First-principles data

With rSCAN, we obtain for HgSe₂ [Fm3̄m, cubic] a cell volume V of 307.2 Å³ and a number of atoms in the cell of 12.
Calculations on TiTaRu2 [P4/mmm] with MACE-MPA-0 (machine-learned potential) yield a volume of the unit cell (4 atoms) of 60.62 Å³.
Calculations on CoPd₃ [R3̄m, rhombohedral] with MEAM (force field) yield a cell volume (hexagonal axes) of 167.2 Å³ and a number of formula units Z of 3.
Calculations on Mg2Ni3P [R-3m] with GGA-PBE yield a cell volume (hexagonal axes) of 233.9 Å³ and a number of atoms in the cell of 18.
Calculations on LaCuOSe (lanthanum copper oxyselenide) [P4/nmm, tetragonal] with PBE+D3(BJ) yield a cell volume V of 142.8 Å³ and a number of formula units Z of 2.
Calculations on TiMoN [P31m, trigonal] with PET-OMat-S (machine-learned potential) yield a unit cell volume of 109.6 Å³, a number of formula units Z of 3 and a volume per atom of 12.17 Å³.
Calculations on MgSiN₂ (magnesium silicon nitride) [P6̄m2, hexagonal] with LDA yield a unit cell volume (Z = 1) of 50.88 Å³.
With HSE, we obtain for Rb₂InBr₄Cl [I4mm, tetragonal] a volume of the conventional unit cell (Z = 2) of 626.7 Å³ and a volume per atom of 39.17 Å³.
Calculations on CsLi₂Cl₃ [P4̄m2, tetragonal] with GGA-PBEsol yield a cell volume of 147.3 Å³ and a number of formula units Z of 1.
Calculations on Cs₂CdBr₄ (cesium tetrabromocadmate) [Pnma, orthorhombic] with r2SCAN+rVV10 yield a volume of the unit cell of 1100 Å³ and a number of atoms in the cell of 28.
Calculations on HfV₂O₇ (hafnium pyrovanadate) [Pa3̄, cubic] with r²SCAN yield a volume of the unit cell (Z = 4) of 698.8 Å³.
Calculations on Ti₃Ir₈Ga [P4/mmm, tetragonal] with r²SCAN yield a unit cell volume of 171.1 Å³ and a number of atoms in the cell of 12.
With r²SCAN, we obtain for Na2Ta3N4 [P63/mmc] a unit cell volume of 231.8 Å³ and a number of formula units Z of 2.
With r²SCAN, we obtain for Zr₁₀AlSi₆Sn [P3̄1m, trigonal] a conventional cell volume (18 atoms) of 341.6 Å³.
With PET-OMAD-S (machine-learned potential), we obtain for NbTiN [Pmn21] a unit cell volume of 75.42 Å³ and a number of formula units Z of 2.
Calculations on Rb2HgF4 [I4/mmm] with r2SCAN+rVV10 yield a volume of the conventional unit cell of 282.4 Å³ and a number of atoms in the cell of 14.
With LDA, we obtain for Ir₂PtGa₃ [P4/mmm, tetragonal] a unit cell volume of 83.69 Å³, a number of atoms in the cell of 6 and a volume per atom of 13.95 Å³.
Calculations on ZnCu₂Ge [Fm3̄m, cubic] with PET-OMat-S (machine-learned potential) yield a unit cell volume of 222.4 Å³ and a number of formula units Z of 4.
With GGA-PBEsol, we obtain for Tl₂VCS [P6̄m2, hexagonal] a volume of the unit cell (5 atoms) of 96.88 Å³.
Calculations on Ni₃InSn₂ [P6/mmm, hexagonal] with r²SCAN yield a unit cell volume of 102.1 Å³ and a number of formula units Z of 1.
Calculations on SiS₂ (silicon disulfide) [Pnnm, orthorhombic] with LDA yield a cell volume (Z = 2) of 97.13 Å³.
Calculations on SrClBr [P2₁/m, monoclinic] with GGA-PBEsol yield a volume of the conventional unit cell (6 atoms) of 190.1 Å³.
Calculations on Li₂Ni₃₁O₃₂ [Cmmm, orthorhombic] with r2SCAN+U yield a conventional cell volume (Z = 2) of 1182 Å³.
With PBEsol+D3(BJ), we obtain for Ba₃P₂S₈ (barium orthothiophosphate) [P3̄m1, trigonal] a cell volume of 308.7 Å³, a number of atoms in the cell of 13 and a volume per atom of 23.74 Å³.